First-principles data

CuAu9In2 [P4/mmm] | r2SCAN | field gradient Vzz (Cu) 0.50 ×10²¹ V/m² | field gradient's asymmetry (Cu) 0.00 | quadrupole coupling size (Cu) 2.64 MHz | highest NQR line (Cu) 1.32 MHz | field gradient Vzz (In) 0.34 ×10²¹ V/m² | field gradient's asymmetry (In) 0.00